Computed values

Within r2SCAN, ScTi3Ni4 [R-3m] is found to have a magnetic moment of 1.15 μB per formula unit.

Within r²SCAN+rVV10, tetragonal Ac2SbTe [No. 123] is found to have a magnetic moment of 0.00 μB per formula unit.

trigonal Co11Pd3 [No. 156] was studied in PBE (remark: another spin order may be lower), where its magnetic moment equals 19.29 μB per formula unit.

Within r2SCAN, cubic dipotassium oxide [No. 227] is found to have a magnetic moment of 0.00 μB per formula unit.

trigonal Y3SbSe2 [No. 164] was studied in r2SCAN, where its magnetic moment equals 0.00 μB per formula unit.

hexagonal V3As2Se3 [No. 189] was studied in LDA (remark: not the ground state), where its magnetic moment equals 2.99 μB per formula unit.

tetragonal Mn2PtPd5 [No. 123] was studied in r2SCAN (remark: another spin order may be lower), where its magnetic moment equals 9.86 μB per formula unit.

tetragonal Co2Al3RuCu2 [No. 107] was studied in r2SCAN (remark: another spin order may be lower), where its magnetic moment equals 4.01 μB per formula unit.

rhombohedral copper monotelluride [No. 166] was studied in r2SCAN, where its magnetic moment equals 0.00 μB per formula unit.

Within WC, NbTiMn4 [F-43m] (remark: another spin order may be lower) is found to have a magnetic moment of 1.19 μB per formula unit.

Within r²SCAN+rVV10, orthorhombic Rb3NaSe2 [No. 72] is found to have a magnetic moment of 0.00 μB per formula unit.

Within r2SCAN, rhombohedral CsAl2F6 [No. 166] is found to have a magnetic moment of 0.00 μB per formula unit.

Cd5OS4 [I-4m2] was studied in r2SCAN, where its magnetic moment equals 0.00 μB per formula unit.

orthorhombic TbFeAl2 [No. 63] was studied in r2SCAN (remark: 4f moments left out), where its magnetic moment equals 2.13 μB per formula unit.

cubic WOsGe [No. 216] was studied in PBE, where its magnetic moment equals 0.00 μB per formula unit.

triclinic iron tetranitride [No. 2] was studied in r2SCAN, where its magnetic moment equals 0.00 μB per formula unit.

Within r²SCAN+U, BiMnSbO6 [P-31c] is found to have a magnetic moment of 0.00 μB per formula unit.

Within r2SCAN, orthorhombic LaNiAl2 [No. 63] is found to have a magnetic moment of 0.00 μB per formula unit.

hexagonal Ti2B2S [No. 194] was studied in r²SCAN+rVV10, where its magnetic moment equals 0.00 μB per formula unit.

triclinic Pt2Br3F5 [No. 2] was studied in rev-vdW-DF2, where its magnetic moment equals 0.00 μB per formula unit.

Within r2SCAN, orthorhombic LiMn2O3 [No. 36] is found to have a magnetic moment of 0.00 μB per formula unit.

CsRuIrSi2 [I-4m2] was studied in r2SCAN, where its magnetic moment equals 0.00 μB per formula unit.

Within PBEsol, Ba2MnZn2Sb2O2 [I4/mmm] (remark: other calculations of this phase find no net moment) is found to have a magnetic moment of 4.85 μB per formula unit.

orthorhombic BiInTe [No. 62] was studied in r²SCAN+rVV10, where its magnetic moment equals 0.00 μB per formula unit.